First-principles data

Q: What does r2SCAN+rVV10 and r2SCAN give for rocksalt PbPo?
A: The frequency of the strongest IR mode is 19 cm⁻¹, the integrated intensity of the strongest infrared absorption band is 1260 km/mol, the sum of infrared (IR) band intensities is 1260 km/mol and the ωLO,max is 93 cm⁻¹.

Q: What does r2SCAN+rVV10 and r2SCAN give for BaSiS3 (space group C2/c, monoclinic)?
A: The frequency of the strongest IR mode is 589 cm⁻¹, the integrated intensity of the strongest infrared absorption band is 720 km/mol, the sum of infrared (IR) band intensities is 2028 km/mol and the ωLO,max is 640 cm⁻¹.